We ran DFT (PBEsol) on PbTiO2Te in I4mm and found that its volume of the conventional unit cell is 172.4 Å³, its number of atoms in the cell is 10 and its volume per atom is 17.24 Å³. We ran DFT (r2SCAN) on NiCuAl2 in P4/mmm and found that its volume of the conventional unit cell is 49.09 Å³ and its number of formula units Z is 1. We ran DFT (r2SCAN) on PbZrF6 in Fm-3m and found that its volume of the conventional unit cell (Z = 4) is 715.2 Å³ and its volume per atom is 22.35 Å³. When Sb4AlP4As in I-4m2 is calculated with PET-OMAD-S (machine-learned potential), the volume of the conventional unit cell is 524.4 Å³, the number of formula units Z is 2 and the volume per atom is 26.22 Å³. When CuAlTe2 in P-4m2 is calculated with r2SCAN+rVV10, the volume of the conventional unit cell (Z = 1) is 108.0 Å³. We ran r2SCAN+rVV10 on Zr5Se8 in Cm and found that its volume of the conventional unit cell (26 atoms) is 614.6 Å³ and its volume per atom is 23.64 Å³. When Mg3RuNi2In3 in P-62m is calculated with hybrid DFT (HSE06), the volume of the conventional unit cell is 155.0 Å³, the number of atoms in the cell is 9 and the volume per atom is 17.22 Å³. We ran DFT (PBEsol) on Ta5Mn2 in C2/m and found that its volume of the conventional unit cell is 217.8 Å³, its number of atoms in the cell is 14 and its volume per atom is 15.55 Å³. When Ag2CdGeS3Te in Cm is calculated with DFT (PBEsol), the volume of the conventional unit cell is 385.6 Å³, the number of atoms in the cell is 16 and the volume per atom is 24.10 Å³. We ran PET-OMAD-S (machine-learned potential) on ZnPb4S3Se2 in I4/mmm and found that its volume of the conventional unit cell is 510.4 Å³ and its number of atoms in the cell is 20. We ran PBE+U on LuMn4B3O10 in Cm and found that its volume of the conventional unit cell is 399.6 Å³, its number of atoms in the cell is 36 and its volume per atom is 11.10 Å³. We ran SevenNet-l3i5 (machine-learned potential) on ordered Ga0.5Al0.5Cl2 in P21/c and found that its volume of the conventional unit cell is 822.1 Å³ and its number of atoms in the cell is 24. We ran DFT (r2SCAN) on FePt5Ga2 in Cmmm and found that its volume of the conventional unit cell (Z = 2) is 235.0 Å³ and its volume per atom is 14.69 Å³. When TiTaNb2 in F-43m is calculated with vdW-DF3-opt2, the volume of the conventional unit cell is 279.8 Å³ and the number of atoms in the cell is 16. When PbZn3S4 in P-43m is calculated with MACE-MPA-0+D3(BJ) (machine-learned potential), the volume of the conventional unit cell is 181.2 Å³ and the number of formula units Z is 1. When Y4Hf3ZrSb4 in C2/m is calculated with PET-OMat-S (machine-learned potential), the volume of the conventional unit cell (24 atoms) is 602.6 Å³.